Simulation summary

hexagonal DyCdGa intermetallic (P$\bar{6}$2m); HSE06; relaxation-time-normalized electrical conductivity of the undoped crystal parallel to the a axis at 300 K: 38 ×10¹⁸ per Ω m s; relaxation-time-normalized electrical conductivity of the undoped crystal parallel to the a axis at 600 K: 39 ×10¹⁸ per Ω m s; relaxation-time-normalized electrical conductivity of the undoped crystal parallel to the a axis at 900 K: 41 ×10¹⁸ per Ω m s; σ$_{cc}$/τ at zero doping and T = 300 K: 140 ×10¹⁸ per Ω m s; σ$_{cc}$/τ at zero doping and T = 600 K: 140 ×10¹⁸ per Ω m s; σ$_{cc}$/τ at zero doping and T = 900 K: 140 ×10¹⁸ per Ω m s